C15 Mo$_{2}$Zr [Fd$\bar{3}$m]
functional: optB86b-vdW
cell volume V: 433.0 Å³
number of atoms in the cell: 24
volume per atom: 18.04 Å³

ZrCuF$_{6}$ [P$\bar{1}$]
functional: PBEsol
cell volume V: 120.5 Å³
number of atoms in the cell: 8
volume per atom: 15.06 Å³

Fr$_{2}$AsOClF$_{4}$ [I4mm]
functional: r²SCAN
cell volume V: 433.3 Å³
number of atoms in the cell: 18
volume per atom: 24.07 Å³

Ti$_{2}$Se$_{3}$Te [P$\bar{6}$m2]
functional: r2SCAN+rVV10
cell volume V (12 atoms): 283.2 Å³
volume per atom: 23.60 Å³